First-principles data

* Ni₆SbSe₂ in I4mm, #107: r2SCAN total spin magnetization with SOC 0.65 μB per formula unit
* Ir₃Zn₅ in Cmmm, #65: r2SCAN heat of formation -0.23 eV/atom
* K2TlSnCl5 in Cmc21: r2SCAN+rVV10 computed E_gap 2.99 eV
* Zr₆CoZn in I4/mmm, #139: r2SCAN average QTAIM atomic volume of Zr 20.5 Å³, average QTAIM atomic volume of Co 20.6 Å³, average QTAIM atomic volume of Zn 20.1 Å³
* FeAl6 in Cmcm: r2SCAN RMS atomic displacement (Fe, a axis, 298 K) 0.063 Å, root-mean-square displacement of iron atoms along b at 298 K 0.061 Å, rms vibrational amplitude of iron in the c direction at 298 K 0.067 Å, RMS atomic displacement (Al, a axis, 298 K) 0.077 Å, root-mean-square displacement of aluminum atoms along b at 298 K 0.098 Å, rms vibrational amplitude of aluminum in the c direction at 298 K 0.104 Å
* Zr₄BiSbAs₂ in P-6m2, #187: r2SCAN 400–700 nm absorption cross section per volume of a sphere in water in the small-particle limit 13 μm²/μm³, 700–1350 nm absorption cross section per volume of a sphere in water in the small-particle limit 5.9 μm²/μm³
* Rb₂Hg₃Se₄(0 3 1) surface in Ibam, #72: r2SCAN+rVV10 surface energy per unit area 0.32 J/m^2
* KNaCuSi₄O₁₀ in P-1, #2: r2SCAN+U Curie–Weiss temperature -0.72 K
* GeBr₄ in I-42m, #121: LDA (remark: doubtful) hole effective mass (harmonic mean over directions) 2.082 m0
* HfNb₃C₄ in Pm-3m, #221: r2SCAN V/N 11.5 Å³ per atom
* K2NaGaI4 in P2/m: r2SCAN+SOC V/N 39.8 Å³ per atom
* chalcopyrite CuInS₂, neutral sulfur-site vacancy, S-rich: r2SCAN formation energy 2.16 eV